Simulation summary

Hf2AsSe6 (C2/m) by r2SCAN+rVV10 -> volume 25.2 Å³ per atom
MgNi2Ga3 (Cmcm) by r²SCAN -> volume 14.9 Å³ per atom